compound; symmetry; system; theory; remark; ΔE_f(q = +4) with the Fermi energy at the VBM [eV]; ΔE_f(q = +2) with the Fermi energy at the VBM [eV]
magnesium titanium oxide (Mg2Ti3O8); P63mc; Ti_{i}, at the allowed chemical potentials that minimize its formation energy; r2SCAN with HSE06 band edges; further charges may be stable; -15.04; -6.96